Pt5Ir4Rh4 (I4/m) was studied in DFT (r2SCAN), where its avg. Im ε_inter for λ from 800 to 2500 nm equals 96.
Within r2SCAN with HSE06 band edges, F at the O position in Al4B6O15 (R3) (Wyckoff position 9b at (0.17, 0.8, 0.9), most favourable chemical potential limit for the defect) is found to have a formation energy (E_F = E_g/2) of 1.68 eV.
The (101) face of Rh2BeO4 (Pnma) was studied in r2SCAN+U, where its specific surface energy equals 2.05 J m-2.
Within r2SCAN+rVV10, TmErK2Te4 (P2/m) is found to have a 3p-projected electron count per K site in the occupied bands of 6.0, a centre of gravity of the occupied K 3p states with respect to the top of the valence band of -13.89 eV, a 5d-projected electron count per Er site in the occupied bands of 1.8, a 5d-projected electron count per Tm site in the occupied bands of 1.8, a 5s-projected electron count per Te site in the occupied bands of 1.7 and a centre of gravity of the occupied Te 5s states with respect to the top of the valence band of -10.25 eV.